First-principles data

| compound | space group | case | functional | result |
|---|---|---|---|---|
| Ba3Sr3As4P2 | P-62m | holes | HSE06 with spin–orbit coupling | largest ratio of power factor to scattering time at room temperature 4.0 ×10¹⁰ W/(m K² s); largest ratio of power factor to scattering time at 600 K 12 ×10¹⁰ W/(m K² s); largest ratio of power factor to scattering time at 900 K 17 ×10¹⁰ W/(m K² s) |
| VP2 | No. 12 | (20-1)-oriented surface, P-terminated, with P and V beneath | r2SCAN | isotropic part of the surface stress tensor (positive for tension) -0.1 N/m |